First-principles data

We ran PET-OMAD-S (machine-learned potential) on TiSiC2 in P63mc, no. 186 and found that its volume of the unit cell (8 atoms) is 93.06 Å³ and its volume per atom is 11.63 Å³.